Calculated properties

Formula	Space group	System	Method	Remark	Result
Ba$_4$AsP$_2$	I$\bar{4}$2d	-	r2SCAN+rVV10	-	number of electrons in occupied 5p states per Ba atom 6.0; centroid of the occupied Ba 5p PDOS (E$_F$ = 0) -12.78 eV; number of electrons in occupied 4s states per As atom 1.8; centroid of the occupied As 4s PDOS (E$_F$ = 0) -8.79 eV; number of electrons in occupied 4p states per As atom 4.8; centroid of the occupied As 4p PDOS (E$_F$ = 0) -0.76 eV
HgZn$_7$S$_6$Te$_2$	P3m1	-	PBEsol	-	lowest zone-center optical phonon frequency (negative if imaginary) 21.68 cm-1; direction-averaged lattice contribution to the thermal conductivity at 300 K 3.870 W m-1 K-1; κ$_L$ (⊥ c, 300 K) 4.757 W m-1 K-1; Tr(κ$_L$)/3 at 300 K with zero isotopic mass variance 3.979 W m-1 K-1
Pt$_3$Sn (111) on top of TaSi$_2$ (10$\bar{1}$1)	-	-	r2SCAN+rVV10	this method failed its lab check	interface separation energy 3.51 J m⁻²; interfacial work of adhesion (bounded above by 2γ of the metal) 3.42 J m⁻²; wetting angle 0 °
Pd$_5$Zn$_2$P	Pbam	-	r2SCAN	-	net magnetic moment μ 0.00 μB/atom
PtAu$_3$	P6$_3$/mmc	element: Pt	r2SCAN, with a core hole	-	average Pt 4f7/2 binding energy (core-hole method) 70.36 eV; site-to-site spread in Pt 4f7/2 binding energy (max − min) 0.00 eV
Fe3Ni5	Cmmm	Cu substituting for Fe (next to 4 Fe and 8 Ni), 1 in 12	PBEsol	-	DOS within ~0.4 eV of E$_F$ 0.861 states/eV per atom; spin polarization near the Fermi level -52.69 %; net spin magnetisation per cell 42.3 μ_B; largest atomic spin magnetic moment 2.804 μ_B
ScNiCu	Cmcm	-	r2SCAN	-	electron-phonon coupling strength 0.33; partial λ of the lowest three phonon branches relative to λ$_{tot}$ 32 %; critical temperature for superconductivity 0.00 K; superconducting Tc from anisotropic theory 0.00 K; phonon-enhanced Sommerfeld coefficient 6.5 mJ/(K² mol of formula units); density of states at the Fermi level for both spins 0.69 per eV per atom
VAgAl$_2$	P4/mmm	-	WC	doubtful	Fermi-surface average of v$_F$ 3.796 10⁵ m/s
amorphous Sb24Se39S21Te16	-	-	r2SCAN+rVV10	-	dens. 4.847 g/cm^3; average bond distance 2.574 Å
TlBiSb	Imm2	-	r2SCAN+rVV10	-	ΔH$_f$ 0.03 eV per atom
B2 ScCu	Pm-3m	-	HSEsol	-	ΔH$_f$ -0.25 eV per atom
Pd$_6$BBi$_2$	Fm$\bar{3}$m	-	r2SCAN	-	incompressibility 132 GPa